{"formula": "TiSnTe4", "sg": "P3m1", "xc": "r2SCAN+rVV10", "unit cell volume (Z = 1) [Å³]": 182.8}
{"formula": "A-type lutetium oxide", "sg": "P-3m1", "xc": "PBEsol", "unit cell volume [Å³]": 62.87, "number of formula units Z": 1}
{"formula": "alpha-copper indium diselenide", "xc": "PET-OMAD-S (machine-learned potential)", "unit cell volume [Å³]": 385.5, "number of formula units Z": 4}
{"formula": "Na2PbSnCl6", "sg": "R3", "xc": "HSE06", "unit cell volume (hexagonal axes) [Å³]": 885.3, "number of atoms in the cell": 30}